First-principles data

1. HNaO<sub>7</sub>P<sub>2</sub>Zn (P-1): r²SCAN rms displacement of O along the a axis at 298 K 0.101 Å, RMS atomic displacement (O, b axis, 298 K) 0.098 Å, O c-axis RMS displacement at 298 K 0.103 Å
2. KTbS<sub>2</sub>(10-14) on top of monoclinic Ga<sub>2</sub>O<sub>3</sub>(100): r²SCAN+rVV10 work of separation (WoS) 0.466 J/m2, closest atomic contact across the interface 2.48 Å, interfacial dipole energy -0.454 eV
3. CrGeON (P4/mmm): r²SCAN ρλ along the worst axis 43.5 ×10⁻¹⁶ Ω m²
4. Cu<sub>2</sub>DyGaO<sub>7</sub>Sr<sub>2</sub> (Ima2): r²SCAN+U Bader partial charge averaged over Sr sites 1.61 e, Bader partial charge averaged over Dy sites 2.19 e, Bader partial charge averaged over Cu sites 1.10 e, Bader partial charge averaged over Ga sites 1.84 e, Bader partial charge averaged over O sites -1.35 e
5. Fe<sub>5</sub>Ir (Cmmm): r²SCAN ρλ along the worst axis 11.9 ×10⁻¹⁶ Ω m², current spin polarisation P 51 %
6. BiCdGeP (I2<sub>1</sub>2<sub>1</sub>2<sub>1</sub>): r²SCAN V/N 27.9 Å³/atom
7. Al<sub>2</sub>C<sub>2</sub>V<sub>3</sub>W (P3m1), (11-20) facet, slab thickness = 7.3 Å: SOGGA average DOS within approximately ±0.2 eV of the Fermi level 0.632 states/eV per atom
8. Sr3Au2Al4 (C2/m): r²SCAN second-order elastic constant C<sub>44</sub> 26.7 GPa, second-order elastic constant C<sub>55</sub> 21.3 GPa, second-order elastic constant C<sub>66</sub> 28.1 GPa, second-order elastic constant C<sub>15</sub> -0.5 GPa, second-order elastic constant C<sub>25</sub> -10.3 GPa, second-order elastic constant C<sub>35</sub> 2.1 GPa